Task: estimate the r2SCAN shifted to the HSE06 gap with spin–orbit coupling result for rhombohedral Ba3BiB3O9 (R-3).
Answer: onset of direct absorption at 1 per μm 3.95 eV, calculated onset above band gap 0.01 eV, onset of direct absorption at 10 per μm 4.18 eV, direct absorption at 589 nm 0.00 per μm and efficiency of an ideal solar cell 0.5 μm thick by direct absorption 0.0 %

Task: estimate the r2SCAN+rVV10 result for monoclinic C12H14N4O4Zn (C2/c).
Answer: bulk modulus 17 GPa

Task: estimate the r²SCAN result for Ti5NbFe4 (P4/mmm).
Answer: unscreened plasma energy of free electrons 3.15 eV, least unscreened plasma energy over polarisations 2.27 eV, lowest plasmon 10.22 eV, sunlight absorbed by an opaque piece 42 %, daylight through a 10 nm film 13 % and width of hyperbolic range 0.00 eV

Q: What does r²SCAN give for the (010) surface of Cu2GeS3 (Imm2)?
A: The work function is 4.77 eV.

Q: What does LDA give for a nanosheet of monoclinic PtSnS3Se (Cm) (2 layers) (remark: doubtful)?
A: The surface ionization energy is 6.39 eV.

Task: estimate the r2SCAN+rVV10 result for K2PmDySe4 (P2/m).
Answer: mean Bader charge (K) 0.80 e, mean Bader charge (Pm) 1.88 e, mean Bader charge (Dy) 1.90 e and mean Bader charge (Se) -1.34 e

Task: estimate the r²SCAN result for Cu2HfTe2Se (C2/m) (at 600 K).
Answer: median speed (heat carriers along the best direction) 1.4 km/s and median lifetime (heat carriers along the best direction) 9.5 ps

Task: estimate the r²SCAN result for monoclinic CaSr2SbO6 (P21/c).
Answer: largest atomic moment 0.20 μB, magnetisation 0.08 T, size of the spin polarisation at Fermi level 100 % and lead of parallel spins over the best other order 19 meV per magnetic atom

Q: What does r²SCAN give for Hf3Ni2Zn (P4/mmm)?
A: The absorption of a small sphere in water (400 to 700 nm) is 18 μm²/μm³ and the absorption of a small sphere in water (700 to 1350 nm) is 6.5 μm²/μm³.

Task: estimate the PET-OMat-S+D3(BJ) (machine-learned potential) result for a nanosheet of monoclinic BiSb3S2Te4 (Pm) (1 layer).
Answer: cleavage energy 0.36 J/m²

Q: What does r²SCAN give for orthorhombic PbLiPO4 (Pna21)?
A: The distance to the next valence band is 0.00 eV.

Q: What does r²SCAN give for rhombohedral TiHf4Sc3N8 (R-3m)?
A: The calculated band gap with spin-orbit coupling is 0.00 eV.

Q: What does r²SCAN give for the (101) surface of BaAg2Sn2 (I4/mmm) (ending in half a plane of Ba over Ag)?
A: The tensile surface stress averaged over directions is 0.6 N/m.

Task: estimate the GGA-PBEsol result for rhombohedral Zn3Cd2CuO6 (R3) (remark: without LO-TO splitting).
Answer: top optical phonon 508 cm⁻¹

Q: What does GGA-PBEsol give for Cs2FeF6 (P-3m1) (spins ferromagnetic)?
A: The net moment is 0.44 μB per atom.

Task: estimate the r2SCAN+rVV10 result for tetragonal La2MgCBi (P4/mmm).
Answer: states at the Fermi level 0.37 per eV per atom

Task: estimate the r²SCAN result for a random alloy of Ni0.746Co0.254 (Fm-3m).
Answer: mean nearest neighbour distances (Ni–Ni) 2.46 Å, mean nearest neighbour distances (Ni–Co) 2.47 Å and mean nearest neighbour distances (Co–Co) 2.44 Å

Q: What does r²SCAN give for La5Sn3I (P63/mcm)?
A: The plasma frequency is 1.38 eV, the rms Fermi velocity is 2.40 ×10⁵ m/s, the resistivity times mean free path is 66.1 ×10⁻¹⁶ Ω m², the lowest plasma frequency is 1.10 eV, the highest plasma frequency is 1.82 eV and the resistivity times mean free path along best axis is 39.7 ×10⁻¹⁶ Ω m².

Q: What does r²SCAN give for monoclinic Ru3O4 (P21/c)?
A: The density is 7.96 g/cm³, the energy above competing phases is 104 meV/atom, the cohesive energy is 5.24 eV/atom and the states at Fermi level is 0.44 per eV per atom.

Q: What does r²SCAN give for tetragonal SnSc2ZnN4 (I-4) (on the lattice of ZnAl2SnN4)?
A: The calculated smallest direct gap is 3.462 eV.

Task: estimate the HSE result for tellurium-site fluorine in monoclinic Zn2HgTe3 (Cc) (site 4a at 0.14 0.09 0.39).
Answer: transition level above valence band (+1/-1) 0.90 eV and transition level below conduction band (+1/-1) 0.54 eV

Q: What does GGA-PBEsol give for Lu6MnAs2 (P-62m) (on the lattice of Sc6MnAs2)?
A: The density of states within about 0.2 eV of the Fermi level is 0.762 states/eV per atom.

Q: What does r²SCAN give for monoclinic AgHf2O6B (C2/c)?
A: The calculated band gap is 1.94 eV.

Q: What does r2SCAN+rVV10 give for orthorhombic InAuPtTe3 (Cmcm)?
A: The calculated band gap is 0.00 eV.